Calculated properties

NiLaSb2 (P4/nmm) was studied in r2SCAN, where its density equals 7.43 g/cm^3, its signed distance to the hull of all other phases (positive above) equals 43 meV/atom, its crystal binding energy relative to isolated atoms equals 4.27 eV per atom and its density of states at the Fermi level equals 0.66 per eV per atom. Experimentally, NbPS (Immm) has a density of 5.29 g/cm³ (powder). NbPS (Immm) was studied in r2SCAN, where its density equals 5.28 g/cm^3, its signed distance to the hull of all other phases (positive above) equals 42 meV/atom, its crystal binding energy relative to isolated atoms equals 5.22 eV per atom and its density of states at the Fermi level equals 0.46 per eV per atom. Within r2SCAN, In3CuSc5 (P63/mcm) is found to have a density of 5.28 g/cm^3. Cu5Sm4P7 (I-42m) was studied in r2SCAN, where its density equals 6.73 g/cm^3, its signed distance to the hull of all other phases (positive above) equals 78 meV/atom and its density of states at the Fermi level equals 0.15 per eV per atom. SnTlPm3Ca3N2 (R-3m) was studied in r2SCAN+rVV10, where its density equals 6.32 g/cm^3, its signed distance to the hull of all other phases (positive above) equals 6 meV/atom and its density of states at the Fermi level equals 0.06 per eV per atom. Within a learned potential, amorphous Sb22Si11Te58.3S8.7 is found to have a density of 5.124 g/cm^3, an atomic number density of 28.828 atoms/nm³ and a ⟨r⟩ of 2.791. Al2GaCo (Cmcm) was studied in r2SCAN, where its density equals 5.48 g/cm^3, its signed distance to the hull of all other phases (positive above) equals 98 meV/atom, its crystal binding energy relative to isolated atoms equals 3.92 eV per atom and its density of states at the Fermi level equals 0.19 per eV per atom. Mn2LaSi2 (I4/mmm) was studied in r2SCAN, where its density equals 5.47 g/cm^3, its signed distance to the hull of all other phases (positive above) equals -81 meV/atom, its crystal binding energy relative to isolated atoms equals 4.58 eV per atom and its density of states at the Fermi level equals 0.58 per eV per atom. PbZnLa (P63mc) was studied in PBEsol, where its density equals 8.868 g/cm^3, its ⟨dNN⟩ equals 2.956 Å, its unit cell dimension a equals 4.763 Å, its lattice parameter c equals 7.844 Å and its mean distance between the zinc site and the 7 closest atoms equals 3.106 Å. Co2GeS4 (I-42m) was studied in r2SCAN, where its density equals 3.75 g/cm^3, its signed distance to the hull of all other phases (positive above) equals 17 meV/atom and its crystal binding energy relative to isolated atoms equals 4.06 eV per atom. Sr2Pt3ZnGe4 (P-4m2) was studied in r2SCAN, where its density equals 9.39 g/cm^3. magnesium fluorotitanate (R-3) was studied in r2SCAN, where its density equals 2.94 g/cm^3, its signed distance to the hull of all other phases (positive above) equals -62 meV/atom and its crystal binding energy relative to isolated atoms equals 5.21 eV per atom.